Calculated properties

NbSi$_2$ (Cmcm, No. 63), +2.4% biaxial strain in the (001) plane, other dimensions held by r²SCAN => lowest zone-centre optic mode frequency (negative when imaginary) 92.94 cm⁻¹
CaMg$_6$Zn$_6$ (P6/mmm, No. 191) by r²SCAN => orbital-resolved DOS at E$_F$ for Ca 3d (eV⁻¹ per Ca atom) 0.61, orbital-resolved DOS at E$_F$ for Zn 3d (eV⁻¹ per Zn atom) 0.005
CsTl$_2$In$_3$F$_{12}$ (R$\bar{3}$m, No. 166) by r²SCAN + SOC => spin splitting ΔE$_{VB}$ 0.00 meV, valence-band spin-splitting coefficient α 0.00 eV Å, spin splitting Δ$_{CB}$ 0.00 meV, spin-splitting coefficient α$_{CB}$ 0.00 eV Å
CaMg$_9$Pd$_3$ (C2/m, No. 12) by r²SCAN => N(E$_F$) 0.40 per eV per atom
CsAg$_2$HfF$_8$ (C2/m, No. 12) by HSE06 => calculated bandgap 1.03 eV
HfPt2Cu (I4/mmm) by PBEsol => E$_{form}$ -0.87 eV atom⁻¹
Mg$_4$VO$_5$ (R$\bar{3}$m, No. 166) by r²SCAN+U => atomic volume 9.5 Å3/atom
Sr$_4$OCl$_6$ (P6$_3$mc, No. 186) by r²SCAN+rVV10 and r²SCAN => maximum longitudinal piezoelectric stress coefficient 0.21 C/m², longitudinal piezoelectric d constant maximised over direction 5.3 pC/N, largest shear piezoelectric strain coefficient 6.8 pC/N, magnitude of the hydrostatic piezoelectric strain constant 1.2 pC/N, piezoelectric voltage constant g$_{33}$ maximized over crystal orientation 77.6 mV m/N, maximum thickness-mode electromechanical coupling coefficient k_t² 1.0 %
Ta$_3$MoW$_4$B$_4$ (Amm2, No. 38) by PET-OMat-S (machine-learned potential) => atomic volume 12.9 Å3/atom
Zn$_2$Sc$_2$O$_5$ (R3m, No. 160) by HSE06 => E$_{form}$ -2.66 eV atom⁻¹
Mg$_2$AgAlTe$_4$ (I$\bar{4}$2m, No. 121) by PBEsol => calculated bandgap 1.66 eV
rhombohedral Sb$_2$Te$_3$ (R$\bar{3}$m, No. 166), Sn$_{\mathrm{Sb}}$ defect by r²SCAN+rVV10 with HSE06 band edges => (0/-) defect level above the top of the valence band 0.00 eV, (0/-) defect level below the bottom of the conduction band 0.43 eV